With r²SCAN+SOC, we obtain for BaCaTe4 [No. 125] (remark: The undoped crystal's own electrons and holes change the coefficient by 10 μV/K or more up to 10¹⁹ per cm³ at 600 K and up to 10¹⁹ at 900 K, and the second set's often at heavier doping and lower temperature too. Those values, of which some even have their sign reversed, hang on the gap, and on giving electrons and holes the same relaxation time. r2SCAN usually makes a gap too narrow. HSE06 gives these bands a gap of 0.80 eV) a undoped Seebeck coefficient with scattering by density of states (300 K) of 698 μV/K, a undoped Seebeck coefficient with scattering by density of states (600 K) of 377 μV/K and a undoped Seebeck coefficient with scattering by density of states (900 K) of 263 μV/K.
Calculations on BaPd2Se4 [No. 11] with r²SCAN+SOC (remark: The undoped crystal's own electrons and holes change the coefficient by 10 μV/K or more up to 10¹⁸ per cm³ at 600 K and up to 10¹⁹ at 900 K, and the second set's often at heavier doping and lower temperature too. Those values, of which some even have their sign reversed, hang on the gap, and on giving electrons and holes the same relaxation time. r2SCAN usually makes a gap too narrow. HSE06 gives these bands a gap of 1.09 eV) yield a undoped Seebeck coefficient with scattering by density of states (600 K) of -556 μV/K and a undoped Seebeck coefficient with scattering by density of states (900 K) of -400 μV/K.
Calculations on BaAu2O4 [I41/a] with r²SCAN+SOC (remark: The holes are so heavy that they may hop rather than move in bands, which the calculation assumes) yield a undoped Seebeck coefficient with scattering by density of states (900 K) of 96 μV/K.
With r²SCAN+SOC, we obtain for Ba3Sb2P [No. 189] (remark: The undoped crystal's own electrons and holes change the coefficient by 10 μV/K or more up to 10¹⁹ per cm³ at 600 K and up to 10²⁰ at 900 K, and the second set's often at heavier doping and lower temperature too. Those values, of which some even have their sign reversed, hang on the gap, and on giving electrons and holes the same relaxation time. r2SCAN usually makes a gap too narrow. HSE06 gives these bands a gap of 0.62 eV) a undoped Seebeck coefficient with scattering by density of states (300 K) of -422 μV/K, a undoped Seebeck coefficient with scattering by density of states (600 K) of -240 μV/K and a undoped Seebeck coefficient with scattering by density of states (900 K) of -210 μV/K.
With r²SCAN+SOC, we obtain for ZnScRhO4 [Imma] (remark: The undoped crystal's own electrons and holes change the coefficient by 10 μV/K or more up to 10¹⁸ per cm³ at 900 K, and the second set's often at heavier doping and lower temperature too. Those values hang on the gap, and on giving electrons and holes the same relaxation time. r2SCAN usually makes a gap too narrow. HSE06 gives these bands a gap of 2.66 eV) a undoped Seebeck coefficient with scattering by density of states (600 K) of -966 μV/K and a undoped Seebeck coefficient with scattering by density of states (900 K) of -657 μV/K.
With r²SCAN+SOC, we obtain for AuInS2 [No. 194] (remark: The undoped crystal's own electrons and holes change the coefficient by 10 μV/K or more up to 10¹⁸ per cm³ at 900 K, and the second set's often at heavier doping and lower temperature too. Those values hang on the gap, and on giving electrons and holes the same relaxation time. r2SCAN usually makes a gap too narrow. HSE06 gives these bands a gap of 1.82 eV) a undoped Seebeck coefficient with scattering by density of states (900 K) of -656 μV/K.
Calculations on FeSi-type PtAl with r²SCAN+SOC (remark: The undoped crystal's own electrons and holes change the coefficient by 10 μV/K or more up to 10²¹ per cm³ at 300 K, up to 10²¹ at 600 K and up to 10²¹ at 900 K, and the second set's often at heavier doping and lower temperature too. Those values hang on the overlap, and on giving electrons and holes the same relaxation time. HSE06 gives these bands no gap) yield a undoped Seebeck coefficient with scattering by density of states (300 K) of -32 μV/K, a undoped Seebeck coefficient with scattering by density of states (600 K) of -41 μV/K and a undoped Seebeck coefficient with scattering by density of states (900 K) of -47 μV/K.
Calculations on W3Te2Se4 [No. 187] with r²SCAN+SOC (remark: The undoped crystal's own electrons and holes change the coefficient by 10 μV/K or more up to 10¹⁸ per cm³ at 600 K and up to 10¹⁹ at 900 K, and the second set's often at heavier doping and lower temperature too. Those values, of which some even have their sign reversed, hang on the gap, and on giving electrons and holes the same relaxation time. r2SCAN usually makes a gap too narrow. HSE06 gives these bands a gap of 0.77 eV) yield a undoped Seebeck coefficient with scattering by density of states (300 K) of 186 μV/K and a undoped Seebeck coefficient with scattering by density of states (600 K) of 69 μV/K.
Calculations on BaSeS2 [No. 113] with r²SCAN+SOC yield a undoped Seebeck coefficient with scattering by density of states (900 K) of -772 μV/K.
Calculations on MgBeSn2P4 [No. 82] with HSE06+SOC yield a undoped Seebeck coefficient with scattering by density of states (900 K) of -352 μV/K.
Calculations on NaBaPdH3 [No. 194] with r²SCAN+SOC yield a undoped Seebeck coefficient with scattering by density of states (900 K) of -114 μV/K.
With HSE06+SOC, we obtain for TlAlSe2 [I4/mcm] a undoped Seebeck coefficient with scattering by density of states (600 K) of -602 μV/K and a undoped Seebeck coefficient with scattering by density of states (900 K) of -414 μV/K.
Calculations on ErAgGe [No. 189] with r²SCAN+SOC (remark: The undoped crystal's own electrons and holes change the coefficient by 10 μV/K or more up to 10²⁰ per cm³ at 300 K, up to 10²¹ at 600 K and up to 10²¹ at 900 K, and the second set's often at heavier doping and lower temperature too. Those values, of which some even have their sign reversed, hang on the overlap, and on giving electrons and holes the same relaxation time. r2SCAN can close a real gap. In the DFT code and without spin-orbit coupling, HSE06 gives these bands no gap) yield a undoped Seebeck coefficient with scattering by density of states (300 K) of -19 μV/K, a undoped Seebeck coefficient with scattering by density of states (600 K) of -20 μV/K and a undoped Seebeck coefficient with scattering by density of states (900 K) of -14 μV/K.
Calculations on zinc phosphorus triselenide (Zn2P2Se6) [No. 148] with r²SCAN+SOC yield a undoped Seebeck coefficient with scattering by density of states (900 K) of -915 μV/K.
With HSE06+SOC, we obtain for chalcopyrite cadmium silicon diarsenide a undoped Seebeck coefficient with scattering by density of states (900 K) of -789 μV/K.
With r²SCAN+SOC, we obtain for palladium(II) selenate (PdSeO4) [No. 15] (remark: The undoped crystal's own electrons and holes change the coefficient by 10 μV/K or more up to 10¹⁸ per cm³ at 900 K, and the second set's often at heavier doping and lower temperature too. Those values hang on the gap, and on giving electrons and holes the same relaxation time. r2SCAN usually makes a gap too narrow. HSE06 gives these bands a gap of 3.26 eV; The holes are so heavy that they may hop rather than move in bands, which the calculation assumes) a undoped Seebeck coefficient with scattering by density of states (900 K) of -346 μV/K.
Calculations on YSc2N3 [P-3m1] with r²SCAN+SOC (remark: The undoped crystal's own electrons and holes change the coefficient by 10 μV/K or more up to 10¹⁹ per cm³ at 600 K and up to 10²⁰ at 900 K, and the second set's often at heavier doping and lower temperature too. Those values, of which some even have their sign reversed, hang on the gap, and on giving electrons and holes the same relaxation time. r2SCAN usually makes a gap too narrow. HSE06 gives these bands a gap of 0.90 eV) yield a undoped Seebeck coefficient with scattering by density of states (300 K) of -241 μV/K, a undoped Seebeck coefficient with scattering by density of states (600 K) of -210 μV/K and a undoped Seebeck coefficient with scattering by density of states (900 K) of -173 μV/K.
Calculations on thallium pentaphosphide (TlP5) [No. 26] with HSE06+SOC yield a undoped Seebeck coefficient with scattering by density of states (900 K) of -630 μV/K.
With r²SCAN+SOC, we obtain for GeAs2Te4 [No. 166] (remark: The undoped crystal's own electrons and holes change the coefficient by 10 μV/K or more up to 10¹⁸ per cm³ at 300 K, up to 10¹⁹ at 600 K and up to 10²⁰ at 900 K, and the second set's often at heavier doping and lower temperature too. Those values, of which some even have their sign reversed, hang on the gap, and on giving electrons and holes the same relaxation time. r2SCAN usually makes a gap too narrow. HSE06 gives these bands a gap of 0.31 eV) a undoped Seebeck coefficient with scattering by density of states (300 K) of -65 μV/K.
Calculations on BaCu3InS4 [Ama2] with r²SCAN+SOC (remark: The undoped crystal's own electrons and holes change the coefficient by 10 μV/K or more up to 10¹⁸ per cm³ at 900 K, and the second set's often at heavier doping and lower temperature too. Those values hang on the gap, and on giving electrons and holes the same relaxation time. r2SCAN usually makes a gap too narrow. HSE06 gives these bands a gap of 2.03 eV) yield a undoped Seebeck coefficient with scattering by density of states (600 K) of -948 μV/K and a undoped Seebeck coefficient with scattering by density of states (900 K) of -627 μV/K.
Calculations on SrCaZnAsP [Cmc21] with HSE06+SOC yield a undoped Seebeck coefficient with scattering by density of states (900 K) of -470 μV/K.
With r²SCAN+SOC, we obtain for CsNdTe2 [R-3m] a undoped Seebeck coefficient with scattering by density of states (600 K) of 530 μV/K and a undoped Seebeck coefficient with scattering by density of states (900 K) of 262 μV/K.
With HSE06+SOC, we obtain for Cu3NbTe3Se [No. 160] a undoped Seebeck coefficient with scattering by density of states (900 K) of 746 μV/K.
Calculations on BaSrMgBi2 [Cmc21] with r²SCAN+SOC (remark: The undoped crystal's own electrons and holes change the coefficient by 10 μV/K or more up to 10¹⁹ per cm³ at 600 K and up to 10¹⁹ at 900 K, and the second set's often at heavier doping and lower temperature too. Those values, of which some even have their sign reversed, hang on the gap, and on giving electrons and holes the same relaxation time. r2SCAN usually makes a gap too narrow. HSE06 gives these bands a gap of 0.32 eV) yield a undoped Seebeck coefficient with scattering by density of states (300 K) of 187 μV/K, a undoped Seebeck coefficient with scattering by density of states (600 K) of 24 μV/K and a undoped Seebeck coefficient with scattering by density of states (900 K) of -23 μV/K.